First-principles data

| crystal | space group | method | result |
|---|---|---|---|
| Al1 Ge2 Ni8 | C2/m, no. 12 | r²SCAN | unscreened plasma energy of free electrons 4.10 eV; least unscreened plasma energy over polarisations 3.82 eV; lowest plasmon 18.31 eV; plasmonic quality −ε1/ε2 at 633 nm 0.45; sunlight absorbed by an opaque piece 38 %; daylight through a 10 nm film 31 % |
| Al2 Pt2 Zn1 | P-3m1, no. 164 | r²SCAN | unscreened plasma energy of free electrons 6.61 eV; least unscreened plasma energy over polarisations 5.48 eV; lowest plasmon 17.42 eV; plasmonic quality −ε1/ε2 at 633 nm 0.15; sunlight absorbed by an opaque piece 38 %; daylight through a 10 nm film 33 % |
| YNb2B6 | P6/mmm | r²SCAN | unscreened plasma energy of free electrons 5.83 eV; least unscreened plasma energy over polarisations 5.57 eV; lowest plasmon 21.05 eV; sunlight absorbed by an opaque piece 41 %; daylight through a 10 nm film 26 %; width of hyperbolic range 0.00 eV |
| Ta3Mo2 | I4/mmm | r²SCAN | unscreened plasma energy of free electrons 7.05 eV; least unscreened plasma energy over polarisations 6.12 eV; lowest plasmon 14.62 eV; sunlight absorbed by an opaque piece 36 %; daylight through a 10 nm film 19 %; width of hyperbolic range 0.00 eV |
| SrRhGa2 | R-3m | r²SCAN | unscreened plasma energy of free electrons 4.94 eV; least unscreened plasma energy over polarisations 1.63 eV; lowest plasmon 12.84 eV; plasmonic quality −ε1/ε2 at 633 nm 0.45; sunlight absorbed by an opaque piece 42 %; daylight through a 10 nm film 42 % |
| HfAg2 | I4/mmm | r²SCAN | unscreened plasma energy of free electrons 3.61 eV; least unscreened plasma energy over polarisations 3.21 eV; lowest plasmon 11.21 eV; sunlight absorbed by an opaque piece 48 %; daylight through a 10 nm film 22 %; width of hyperbolic range 0.00 eV |
| SrCuGa | P213 | r²SCAN | unscreened plasma energy of free electrons 2.50 eV; lowest plasmon 11.38 eV; plasmonic quality −ε1/ε2 at 633 nm 0.29; sunlight absorbed by an opaque piece 41 %; daylight through a 10 nm film 25 %; mean interband ε2 from 800 to 2500 nm 34 |
| NbCoGa5 | P4/mmm | r²SCAN | unscreened plasma energy of free electrons 4.95 eV; least unscreened plasma energy over polarisations 3.32 eV; lowest plasmon 15.54 eV; sunlight absorbed by an opaque piece 43 %; daylight through a 10 nm film 24 %; width of hyperbolic range 0.00 eV |
| B4 Fe1 Rh4 Y2 | Fmmm, no. 69 | r²SCAN | unscreened plasma energy of free electrons 2.88 eV; lowest plasmon 15.02 eV; sunlight absorbed by an opaque piece 45 %; daylight through a 10 nm film 21 %; width of hyperbolic range 0.00 eV; mean interband ε2 from 800 to 2500 nm 29 |
| Pd3Ag | I4/mmm | r²SCAN | unscreened plasma energy of free electrons 4.86 eV; least unscreened plasma energy over polarisations 4.23 eV; lowest plasmon 7.36 eV; plasmonic quality −ε1/ε2 at 633 nm 0.61; sunlight absorbed by an opaque piece 31 %; daylight through a 10 nm film 25 % |
| Ba3 S6 Zr2 | R-3c, no. 167 | r²SCAN+rVV10 | unscreened plasma energy of free electrons 1.41 eV; least unscreened plasma energy over polarisations 0.86 eV; lowest plasmon 1.65 eV; width of clear window above plasmon 1.12 eV; sunlight absorbed by an opaque piece 74 %; daylight through a 10 nm film 86 % |
| Sc4FeGa12 | Im-3m | r²SCAN | unscreened plasma energy of free electrons 3.95 eV; lowest plasmon 14.67 eV; plasmonic quality −ε1/ε2 at 633 nm 0.16; sunlight absorbed by an opaque piece 36 %; daylight through a 10 nm film 19 %; mean interband ε2 from 800 to 2500 nm 52 |
| La2Ir3PdSb4 | P-4m2 | r²SCAN | unscreened plasma energy of free electrons 3.65 eV; least unscreened plasma energy over polarisations 2.51 eV; lowest plasmon 15.63 eV; sunlight absorbed by an opaque piece 49 %; daylight through a 10 nm film 37 %; width of hyperbolic range 0.00 eV |
| Au1 Ga1 Mg1 | F-43m, no. 216 | r²SCAN | unscreened plasma energy of free electrons 7.71 eV; lowest plasmon 2.99 eV; width of clear window above plasmon 0.00 eV; plasmonic quality −ε1/ε2 at 633 nm 2.8; sunlight absorbed by an opaque piece 20 %; daylight through a 10 nm film 46 % |
| Ca2 Ga1 Rh5 Si2 | P4/mbm, no. 127 | r²SCAN | unscreened plasma energy of free electrons 2.92 eV; least unscreened plasma energy over polarisations 2.56 eV; lowest plasmon 13.11 eV; sunlight absorbed by an opaque piece 47 %; daylight through a 10 nm film 28 %; width of hyperbolic range 0.00 eV |
| Cu4 Nb1 Pt1 | F-43m, no. 216 | r²SCAN | unscreened plasma energy of free electrons 3.70 eV; lowest plasmon 15.56 eV; sunlight absorbed by an opaque piece 41 %; daylight through a 10 nm film 17 %; mean interband ε2 from 800 to 2500 nm 40 |
| Ca1 Zn1 | Cmcm, no. 63 | r²SCAN | unscreened plasma energy of free electrons 5.13 eV; least unscreened plasma energy over polarisations 3.72 eV; lowest plasmon 10.63 eV; plasmonic quality −ε1/ε2 at 633 nm 1.5; sunlight absorbed by an opaque piece 25 %; daylight through a 10 nm film 48 % |
| Mo2 Nb1 W3 | Imma, no. 74 | r²SCAN | unscreened plasma energy of free electrons 7.01 eV; least unscreened plasma energy over polarisations 6.91 eV; lowest plasmon 10.63 eV; plasmonic quality −ε1/ε2 at 633 nm 0.06; sunlight absorbed by an opaque piece 36 %; daylight through a 10 nm film 18 % |
| Ga5 Sc6 Zn1 | Cmmm, no. 65 | r²SCAN | unscreened plasma energy of free electrons 3.30 eV; least unscreened plasma energy over polarisations 3.06 eV; lowest plasmon 14.20 eV; sunlight absorbed by an opaque piece 43 %; daylight through a 10 nm film 19 %; width of hyperbolic range 0.00 eV |
| Ca2 Ga3 Pd4 Sc1 | P-4m2, no. 115 | r²SCAN | unscreened plasma energy of free electrons 3.37 eV; least unscreened plasma energy over polarisations 2.24 eV; lowest plasmon 11.26 eV; plasmonic quality −ε1/ε2 at 633 nm 0.56; sunlight absorbed by an opaque piece 37 %; daylight through a 10 nm film 34 % |
| Ba3Ga4Sn4 | Immm | r²SCAN | unscreened plasma energy of free electrons 3.47 eV; least unscreened plasma energy over polarisations 1.73 eV; lowest plasmon 11.03 eV; sunlight absorbed by an opaque piece 46 %; daylight through a 10 nm film 22 %; width of hyperbolic range 0.00 eV |
| Ca2Ni3AlGe4 | P-4m2 | r²SCAN | unscreened plasma energy of free electrons 4.85 eV; least unscreened plasma energy over polarisations 3.79 eV; lowest plasmon 15.76 eV; plasmonic quality −ε1/ε2 at 633 nm 0.28; sunlight absorbed by an opaque piece 42 %; daylight through a 10 nm film 45 % |
| Nb1 Te3 Zr1 | C2/m, no. 12 | r²SCAN+rVV10 | unscreened plasma energy of free electrons 1.86 eV; least unscreened plasma energy over polarisations 0.91 eV; lowest plasmon 18.48 eV; sunlight absorbed by an opaque piece 56 %; daylight through a 10 nm film 27 %; width of hyperbolic range 0.06 eV |
| Ag3 Pd3 Pt1 | R-3, no. 148 | r²SCAN | unscreened plasma energy of free electrons 3.44 eV; least unscreened plasma energy over polarisations 3.19 eV; plasmonic quality −ε1/ε2 at 633 nm 0.45; sunlight absorbed by an opaque piece 34 %; daylight through a 10 nm film 25 %; width of hyperbolic range 0.00 eV |